First-principles data

Crystal; Symmetry; Functional; Result
Na3MnRh2S6; C2/m; DFT (r2SCAN); "me* (DOS) 11 mₑ; electron effective density of states (Nc) at 300 K 9.7e+20 cm^-3; CB1–CB2 separation within the CBM spin channel 0.74 eV; valence-band hole effective mass 3.1 mₑ; density of states effective mass of holes 4.2 mₑ; Nv at 300 K 2.1e+20 cm^-3"
trigonal K₄MnMo₄O₁₅; P3̄; r²SCAN+U; "me* (DOS) 19 mₑ; electron effective density of states (Nc) at 300 K 2.1e+21 cm^-3; CB1–CB2 separation within the CBM spin channel 0.01 eV; density of states effective mass of holes 31 mₑ; Nv at 300 K 4.4e+21 cm^-3; splitting between the top valence band and the next same-spin band 0.00 eV"
monoclinic SrBOF₃; P2₁/c; DFT (r2SCAN); "me* (DOS) 0.57 mₑ; electron effective density of states (Nc) at 300 K 1.1e+19 cm^-3; E_CB2 − E_CB1 0.61 eV; valence-band hole effective mass 8.9 mₑ; density of states effective mass of holes 7.7 mₑ; Nv at 300 K 5.4e+20 cm^-3"
monoclinic Sr₃BiAs; P2₁/c; r²SCAN+rVV10; "me* (DOS) 0.17 mₑ; electron effective density of states (Nc) at 300 K 1.7e+18 cm^-3; E_CB2 − E_CB1 0.60 eV; valence-band hole effective mass 1.4 mₑ; density of states effective mass of holes 2.8 mₑ; Nv at 300 K 1.2e+20 cm^-3"
triclinic Ba₁₀MgMn₆O₂₄F₂; P1; r²SCAN+U; "me* (DOS) 6.8 mₑ; electron effective density of states (Nc) at 300 K 4.5e+20 cm^-3; CB1–CB2 separation within the CBM spin channel 0.01 eV; exchange splitting between the conduction band minima of the two spin channels 0.99 eV; density of states effective mass of holes 11 mₑ; Nv at 300 K 9.4e+20 cm^-3"
triclinic (C₄H₈N₁₀)Cl₂·2H₂O; P1̄; r²SCAN+rVV10; "me* (DOS) 12 mₑ; electron effective density of states (Nc) at 300 K 9.8e+20 cm^-3; E_CB2 − E_CB1 2.21 eV; valence-band hole effective mass 4.0 mₑ; density of states effective mass of holes 6.2 mₑ; Nv at 300 K 3.9e+20 cm^-3"
C16H19N2Sb; P-1; r²SCAN+rVV10; "me* (DOS) 8.5 mₑ; electron effective density of states (Nc) at 300 K 6.2e+20 cm^-3; E_CB2 − E_CB1 0.94 eV; valence-band hole effective mass 12 mₑ; density of states effective mass of holes 9.1 mₑ; Nv at 300 K 6.9e+20 cm^-3"
monoclinic LaMoO₅; P2₁/c; DFT (r2SCAN); "me* (DOS) 4.6 mₑ; electron effective density of states (Nc) at 300 K 2.5e+20 cm^-3; E_CB2 − E_CB1 0.00 eV; valence-band hole effective mass 24 mₑ; density of states effective mass of holes 23 mₑ; Nv at 300 K 2.7e+21 cm^-3"